When BaIrSnGe2 [I4mm] is calculated with r²SCAN, the cell volume V (Z = 2) is 230.2 Å³.
We ran vdW-DF-cx on Cu4AgRh [F-43m, no. 216] and found that its cell volume V (24 atoms) is 306.5 Å³ and its volume per atom is 12.77 Å³.
We ran PBEsol on GaInTeS [Ima2, no. 46] and found that its cell volume V is 410.1 Å³, its number of formula units Z is 4 and its volume per atom is 25.63 Å³.
We ran PBEsol on zinc-blende CdSe [F-43m] and found that its cell volume V is 225.9 Å³ and its number of formula units Z is 4.
We ran r²SCAN on WZr16Pb15O48 [P1, no. 1] and found that its cell volume V is 1154 Å³, its number of formula units Z is 1 and its volume per atom is 14.42 Å³.
We ran r2SCAN+U on RuKO3 [Pm-3m, no. 221] and found that its cell volume V (5 atoms) is 58.85 Å³.
When SnCs2P2Se6 [P21/c, no. 14] is calculated with r²SCAN, the cell volume V (44 atoms) is 1526 Å³.
When BiI [Pm-3m, no. 221] is calculated with PBE+D3(BJ), the cell volume V is 62.96 Å³, the number of atoms in the cell is 2 and the volume per atom is 31.48 Å³.
When SnTi5N6 [C2/m, no. 12] is calculated with PET-MAD-S 1.6 (machine-learned potential), the cell volume V (Z = 2) is 241.9 Å³.
When Ge3N4 [P31c, no. 159] is calculated with LDA, the cell volume V (Z = 4) is 335.4 Å³.
We ran r2SCAN+rVV10 on IrCuSn2 [P-3m1] and found that its cell volume V (Z = 1) is 75.76 Å³ and its volume per atom is 18.94 Å³.
We ran PBEsol on wurtzite ZnS [P63mc, no. 186] and found that its cell volume V is 76.99 Å³, its number of atoms in the cell is 4 and its volume per atom is 19.25 Å³.
When Ni4Li3F18 [R3, no. 146] is calculated with r2SCAN+U, the cell volume V (hexagonal axes) is 779.2 Å³ and the number of formula units Z is 3.
We ran PET-MAD-S 1.6 (machine-learned potential) on Ga3AgLa [I-4m2, no. 119] and found that its cell volume V (Z = 2) is 202.7 Å³.
When K2Mg3SnP4 [C222] is calculated with r²SCAN, the cell volume V (20 atoms) is 516.1 Å³ and the volume per atom is 25.81 Å³.
We ran r2SCAN+rVV10 on Cu3La3Sb4 [I-43d, no. 220] and found that its cell volume V is 953.6 Å³ and its number of atoms in the cell is 40.
When InAgTe2 [I-42d, no. 122] is calculated with PBEsol, the cell volume V (Z = 4) is 528.1 Å³.
When NiPdGe2 [Pmc21, no. 26] is calculated with PBEsol, the cell volume V (8 atoms) is 115.6 Å³.
We ran r²SCAN on Y4CaN4 [P2/m, no. 10] and found that its cell volume V is 604.4 Å³ and its number of formula units Z is 4.
When SnRbAs [P3m1, no. 156] is calculated with HSE06, the cell volume V (Z = 1) is 101.8 Å³.
We ran r²SCAN on MgZn5GeO8 [Immm] and found that its cell volume V is 304.9 Å³, its number of atoms in the cell is 30 and its volume per atom is 10.16 Å³.
We ran PBEsol on CaCuBi [Pnma] and found that its cell volume V (Z = 4) is 276.3 Å³ and its volume per atom is 23.03 Å³.
When Al15Mg2Ba2 [R-3m, no. 166] is calculated with r²SCAN, the cell volume V (hexagonal axes) is 1143 Å³, the number of atoms in the cell is 57 and the volume per atom is 20.05 Å³.
When PdCo4Mn3 [P-4m2, no. 115] is calculated with r²SCAN (remark: doubtful: two programs disagree under PBEsol), the cell volume V (8 atoms) is 100.5 Å³.